Computed values

When MnGa2N3 [Cmc21] is calculated with r²SCAN, the net magnetization is 0.7 μB/atom.
We ran HSE on BaAlSnH [P3m1, No. 156] and found that its volume per atom is 24 Å3/atom.
When cubic BaCl₂ is calculated with r²SCAN, the net magnetization is 0.0 μB/atom.
We ran a study of an altermagnet's splitting in HSE06 (with r2SCAN's k-mesh correction) on NaLiMn2Cl6 [P21212] (remark: from a coarse k-mesh) and found that its HSE06 mean altermagnetic band splitting is 0.033 eV.